[PET-OMat-S (machine-learned potential)] CaLa2Ag6 [P6/mmm]: unit-cell volume (9 atoms) = 223.2 Å³
[PBEsol] CaCNBi [R3m]: volume of the conventional unit cell (hexagonal axes, 12 atoms) = 276.6 Å³
[r²SCAN+U] Ag2CuGaO4 [P2/m]: conventional cell volume (Z = 1) = 94.64 Å³, volume per atom = 11.83 Å³
[r2SCAN] MgTiTa [P4/nmm]: volume of the conventional unit cell = 115.3 Å³, number of atoms in the cell = 6, volume per atom = 19.21 Å³
[r²SCAN+rVV10] Mg3ZnTe4 [I-42m]: unit cell volume = 514.7 Å³, number of formula units Z = 2
[r²SCAN+rVV10] Mg3O2Se [P4/mmm]: unit cell volume = 1072 Å³, number of formula units Z = 13
[LDA] CdSnO2 [I4mm]: volume of the unit cell (Z = 2) = 139.6 Å³
[PBEsol] beta-cristobalite silicon dioxide [I-42d]: volume of the conventional unit cell = 183.9 Å³, number of formula units Z = 4
[r²SCAN+D3(BJ)] SbPTe [P4/nmm]: unit cell volume = 150.1 Å³, number of atoms in the cell = 6
[r2SCAN] KY3ThCoNi2C9 [Pc]: volume of the conventional unit cell = 485.5 Å³, number of atoms in the cell = 34
[r²SCAN+rVV10] SrPbS2 [P4/mmm]: conventional cell volume (4 atoms) = 106.8 Å³, volume per atom = 26.69 Å³
[r²SCAN+rVV10] Li2MgSnTe4 [I-42m]: conventional cell volume = 514.9 Å³, number of formula units Z = 2
[r²SCAN+D3(BJ)] C10H8BrP3O2 [P2_1/m]: conventional cell volume (48 atoms) = 648.2 Å³
[PBEsol] CuAgSi4P6 [Cm]: cell volume V (Z = 2) = 441.3 Å³, volume per atom = 18.39 Å³
[rev-vdW-DF2] Ge5SeTe4 [I4/mmm]: cell volume = 536.9 Å³, number of formula units Z = 2, volume per atom = 26.85 Å³
[SevenNet-0 (machine-learned potential)] Cd2In2AlGaO8 [C2/m]: volume of the unit cell = 360.9 Å³, number of atoms in the cell = 28
[r2SCAN] K2Pt4GaAl [I-4]: volume of the unit cell = 345.0 Å³, number of formula units Z = 2, volume per atom = 21.56 Å³
[r2SCAN] Ti2TaZn6 [P6/mmm]: cell volume = 134.4 Å³, number of atoms in the cell = 9
[PBEsol] MgCd5S4Te2 [P1]: cell volume V (Z = 1) = 326.1 Å³, volume per atom = 27.18 Å³
[RPBE] Mn15Si26 [I-42d]: unit-cell volume = 1993 Å³, number of atoms in the cell = 164, volume per atom = 12.15 Å³
[r2SCAN] Na4CrTi3S8 [R3m]: unit cell volume (hexagonal axes, 48 atoms) = 875.5 Å³
[r2SCAN] Co4Fe [R-3m]: unit cell volume (hexagonal axes, 15 atoms) = 165.4 Å³
[r2SCAN] MgLaCuZn [F-43m]: volume of the conventional unit cell (Z = 4) = 337.5 Å³, volume per atom = 21.09 Å³
[r2SCAN] Mg2RhAg [P4/mmm]: cell volume V = 65.12 Å³, number of formula units Z = 1, volume per atom = 16.28 Å³